Task: estimate the PET-OMat-S (machine-learned potential) result for ScGaN₂ (P-4m2).
Answer: unit cell volume 52.92 Å³ and number of atoms in the cell 4